First-principles data

| Crystal | Space group | System | Method | Remark | Result | lab value |
|---|---|---|---|---|---|---|
| lithium indium tin bromide Li6InSn8Br24 | C2, #5 | (20-1) slab | r2SCAN | perhaps lowered by a distortion | E_surf 0.1 J/m2 | - |
| magnesium cadmium gallium sulfide MgCdGa4S8 | P-4, #81 | - | r2SCAN | - | electron effective mass 0.27 m_e | - |
| SrSCl | Cmce, #64 | - | r2SCAN | - | K0 43 GPa | - |
| thallium copper hafnium sulfide TlCuHfS3 | Cmcm, #63 | (011) slab, outermost layer Cu, subsurface S, from the bulk band edges | r2SCAN | - | surface ionization potential 5.2 eV | - |
| RbSmMo2O8 | Pbcn | self-trapped hole | r2SCAN | - | energy gain upon self-trapping 0.86 eV; height of the level above the top of the valence band 2.36 eV; lattice distortion energy 1.50 eV | - |
| titanium nickel bismuth antimonide Ti3Ni4Bi2Sb2 | I-42m, #121 | - | r2SCAN + spin-orbit coupling | The undoped crystal's own electrons and holes change the coefficient by 10 μV/K or more up to 10¹⁹ per cm³ at 600 K and up to 10²⁰ at 900 K, and the second set's often at heavier doping and lower temperature too. Those values, of which some even have their sign reversed, hang on the gap, and on giving electrons and holes the same relaxation time. HSE06 gives these bands a gap of 0.63 eV | undoped Seebeck coefficient α at room temperature (scattering rate ∝ DOS) 234 μV K⁻¹; undoped Seebeck coefficient α at 600 K (scattering rate ∝ DOS) 166 μV K⁻¹; undoped Seebeck coefficient α at 900 K (scattering rate ∝ DOS) 84 μV K⁻¹ | - |
| ruthenium hafnium silicide Ru2HfSi | Fm-3m, #225 | - | HSE06 + spin-orbit coupling | - | ni at 600 K 4.3e+16 cm^-3; ni at 900 K 1.1e+18 cm^-3 | - |
| ordered Cs0.4K0.6H | C2/m, #12 | - | r2SCAN+rVV10 | - | electron effective mass 0.57 m_e | - |
| Ca-Mg-Ag compound CaMg6Ag4 | P-6m2, #187 | - | r2SCAN | - | unscreened Drude ħω_p 5.57 eV; minimum unscreened plasma energy over polarizations 4.78 eV; ħω of the lowest plasmon 8.78 eV; −ε′/ε″ (633 nm) 2.6; αs (opaque sample) 16 %; daylight transmittance of a 10 nm film 40 % | - |
| double perovskite ScBa2SbO6 | - | K_Ba | r2SCAN with HSE06 band edges | further charges may be stable | ZPL position for electron capture by a center of charge 0 4.81 eV; Franck–Condon relaxation energy on electron trapping by the 0 charge state 0.76 eV; average phonon energy ⟨ħω⟩ for electron trapping at a defect of charge 0 56 meV; Huang–Rhys factor (lower bound) for electron capture in the 0 charge state 13.6; classical nonradiative multiphonon (NMP) barrier for electron capture in charge state 0 5.39 eV; photoluminescence peak energy for radiative recombination of a conduction-band electron with the defect in charge state 0 4.05 eV | - |
| RuGeSi | P-62m, #189 | - | vdW-DF3-opt1 | - | theoretical energy gap 0.0 eV | - |
| scheelite-type YVO4 | I41/a | interstitial Y, in the growth that favours it most | r2SCAN with HSE06 band edges | further charges may be stable | defect formation energy with EF halfway between the VBM and CBM 2.56 eV | - |
| CaMg3Cu2 | P6/mmm | - | r2SCAN | - | nearest-neighbour Mg–Cu distance 2.70 angstrom; nearest-neighbour Ca–Cu distance 3.06 angstrom | - |
| Sr-Mg-Cu compound SrMg6Cu6 | Immm, #71 | - | r2SCAN | - | L* 91; CIELAB red-green coordinate a* -1; colour coordinate b* 14; chroma C* 14 | - |
| calcium yttrium copper silicide CaYCu2Si2 | P-3m1, #164 | - | r2SCAN | - | V/N 19 A^3/atom | - |
| Cu-Ag-In compound Cu3AgIn2 | P1, #1 | - | PBEsol | - | K0 105 GPa | - |
| P-phase MoCu2S4 | - | valence-band holes | r2SCAN + spin-orbit coupling | The undoped crystal's own electrons and holes change the coefficient by 10 μV/K or more up to 10¹⁸ per cm³ at 900 K, and the second set's often at heavier doping and lower temperature too. Those values hang on the gap, and on giving electrons and holes the same relaxation time. r2SCAN usually makes a gap too narrow. HSE06 gives these bands a gap of 1.82 eV | maximum S²σ/τ at room temperature 18 ×10¹⁰ W/(m K² s); maximum S²σ/τ at 600 K 41 ×10¹⁰ W/(m K² s); maximum S²σ/τ at 900 K 57 ×10¹⁰ W/(m K² s) | - |
| sodium uranium oxide Na2UO3 | C2/m, #12 | (010) slab, 5.1-Å-thick slab | r2SCAN | - | surface electron affinity 1.8 eV | - |
| Ba3Bi2P4O16 | C2/c, #15 | - | r2SCAN shifted to the HSE06 gap | - | refractive index n (λ → ∞) 1.80; optical permittivity ε_opt 3.22; index of refraction at 589 nm 1.82; long-wavelength Δn 0.040; birefringence value (Δn) at λ = 589 nm 0.044; V-number 45 | - |
| austenite (Fe) | - | - | r2SCAN + spin-orbit coupling | - | spin-only magnetisation 2.67 T | Fe (fcc, Fm-3m): saturation moment per atom = 2.5 μB (film, metastable fcc, epitaxial, high-spin, lattice constant 3.65 A) |
| Sc-Co-Pt-Ga compound ScCoPtGa | F-43m, #216 | - | r2SCAN | - | nearest-neighbour Co–Ga distance 2.69 angstrom; nearest-neighbour Sc–Co distance 2.69 angstrom; nearest-neighbour Sc–Pt distance 2.69 angstrom | - |
| Sc-Os-Ir compound Sc2OsIr | Fm-3m, #225 | - | r2SCAN | - | mean Sc Bader volume 9.4 Å^3; mean Os Bader volume 23.3 Å^3; mean Ir Bader volume 23.6 Å^3 | - |
| Sc2SeS2 | Immm | - | HSE06+D3 | - | theoretical Eg (direct) 2.48 eV; theoretical band gap with SOC 1.86 eV; crystallographic density Dx 3.58 g/cm^3; energy above the convex hull of competing phases 27 meV/atom | - |
| MgFeTiO4 | P4122 | - | HSE06 | - | max abs(m) in Fe atomic spheres 3.35 μ_B | - |
| V3O2F6 | P-1 | - | r2SCAN+U | - | width of the fully spin-polarized energy window below the VBM 2.42 eV; energy of the other spin channel's band edge above the conduction band minimum 1.07 eV | - |
| Ti2Nb6Mo | P-1 | - | r2SCAN | - | mean Ti Bader volume 12.9 Å^3; mean Nb Bader volume 18.8 Å^3; mean Mo Bader volume 18.9 Å^3 | - |
| CsBeTiTe3 | P21/m | - | r2SCAN+rVV10 | - | nearest-neighbour Be–Te distance 2.43 angstrom; nearest-neighbour Ti–Te distance 2.73 angstrom; nearest-neighbour Cs–Te distance 3.77 angstrom | - |
| IrZnGe | P4/nmm | - | r2SCAN | - | Ir 5d projected DOS at the Fermi level (states/eV per Ir atom) 0.31; Zn 3d projected DOS at the Fermi level (states/eV per Zn atom) 0.012; Ge 4s projected DOS at the Fermi level (states/eV per Ge atom) 0.034; Ge 4p projected DOS at the Fermi level (states/eV per Ge atom) 0.33 | - |
| ErTlP2Se6 | P21, #4 | at a temperature of 300 K | r2SCAN+rVV10 | - | κ_lat 0.70 W/(m·K); lattice thermal conductivity κ_pure of isotopically pure material 0.70 W/(m·K); lattice thermal conductivity at a grain size of 100 nm 0.51 W/(m·K); lattice thermal diffusivity 0.47 mm²/s; CV/V 1.49 MJ/(m³ K); heat-capacity-weighted anharmonic phonon linewidth as a percentage of frequency 2.3 | - |
| chromium ruthenium boride CrRuB8 | P21/c, #14 | (10-1) slab, slab: large | r2SCAN | - | energy of adsorption of H2O (r²SCAN meta-GGA) -0.54 eV | - |
| indium niobium chloride InNbCl6 | C2/m, #12 | - | r2SCAN+rVV10 | - | effective hole mass 2° away from the [101] direction 0.39 m_e; effective hole mass 12° away from the [10−1] direction 3.9 m_e; mh* along b 6.1 m_e | - |
| gold iridium selenide AuIrSe4 | P2/m, #10 | NSP calculation | r2SCAN+rVV10 | - | theoretical Eg (direct) 0.81 eV | - |